When NbCu3TeSe3 in R3m, No. 160 is calculated with r2SCAN, the conventional cell volume (hexagonal axes, 24 atoms) is 567.4 Å³. We ran r2SCAN on ThHg6 in R-3 and found that its volume of the unit cell (hexagonal axes, Z = 3) is 524.2 Å³ and its volume per atom is 24.96 Å³. We ran SG4 on Rh2PtIn in I4/mmm and found that its cell volume (8 atoms) is 121.7 Å³. We ran PBE on Cu6PtRh in P-6m2, No. 187 and found that its volume of the conventional unit cell is 103.1 Å³, its number of formula units Z is 1 and its volume per atom is 12.89 Å³. We ran r2SCAN on Y2C2S in C2/m and found that its cell volume is 169.4 Å³, its number of formula units Z is 2 and its volume per atom is 16.94 Å³. We ran r2SCAN on GaAg2Pd3 in Cmmm, No. 65 and found that its unit cell volume is 372.0 Å³ and its number of atoms in the cell is 24. When InScS3 in P3m1, No. 156 is calculated with r2SCAN+D3(BJ), the conventional cell volume (5 atoms) is 121.3 Å³. We ran PBE+D3(BJ) on AlInAsSb in P3m1, No. 156 and found that its unit cell volume is 115.8 Å³, its number of formula units Z is 1 and its volume per atom is 28.96 Å³.